Simulation summary

compound & space group & system & functional & electronic heat capacity coefficient [mJ/(mol K²)] \\
\hline
Mg4Rh2PtAu & R-3m & -1% biaxial strain in the (0001) plane & PBEsol+DMFT & 2.864 \\